* LuAgCdIn in F-43m: r2SCAN volume of the conventional unit cell 339.0 Å³, number of formula units Z 4